Calculated properties

| formula | space group | system | functional | result |
|---|---|---|---|---|
| Tl<sub>4</sub>Y<sub>3</sub>NpTe<sub>8</sub> | R-3m, #166 | 237Np Mössbauer spectrum | r2SCAN+rVV10 | Np Mössbauer isomer shift with respect to NpAl<sub>2</sub> 23 mm/s |
| Nb<sub>2</sub>VW<sub>8</sub> | C2/m, #12 | - | DFT (r2SCAN) | product of resistivity and electron mean free path along the least favourable axis 12.1 ×10⁻¹⁶ Ω m² |